[hybrid DFT (HSE06)] barium iridium trioxide (#194): density of states within about 0.2 eV of the Fermi energy = 0.362 states/eV per atom